First-principles data

| Compound | Symmetry | System | Functional | Remark | Result |
|---|---|---|---|---|---|
| SrCuSbOSe2 | P21/m | - | r²SCAN | - | rms displacement of Sr along the a axis at 298 K 0.105 angstrom; rms vibrational amplitude of Sr in the b direction at 298 K 0.092 angstrom; rms thermal displacement of Sr atoms parallel to c at 298 K 0.109 angstrom; rms displacement of Cu along the a axis at 298 K 0.134 angstrom; rms vibrational amplitude of Cu in the b direction at 298 K 0.138 angstrom; rms thermal displacement of Cu atoms parallel to c at 298 K 0.133 angstrom |
| F₁₀Mn₃ | P-1 | - | r²SCAN+U | - | formation energy from the elements -2.56 eV atom⁻¹ |
| m-O₂Zr | - | Sn dopant on a Zr site | r²SCAN with HSE06 band edges | further charges may be stable | (0/-2) level relative to the valence band maximum 4.38 eV; (0/-2) level's depth below the conduction band minimum 0.82 eV |
| Ba₂GaO₉V₂ | P2₁/m | - | r²SCAN+U | - | net spin moment 0.00 μ_B/atom |
| Ba3SnS5 | I4/mcm | - | r²SCAN+rVV10 | - | computed E_gap 2.09 eV |
| C₂K₂NiO₆ | R-3m | - | HSE06 | - | magnitude of the largest Ni magnetic moment within atomic spheres 1.77 μ_B |
| MgZnSe2 | P-4m2 | self-trapped electron | r²SCAN+rVV10 | no self-trapped carrier was found | stabilisation energy of the self-trapped state 0.00 eV |
| F₆Rb₂Th | P-62m | - | r²SCAN | signs depend on the cell's orientation | d11 (SHG) -0.46 pm/V |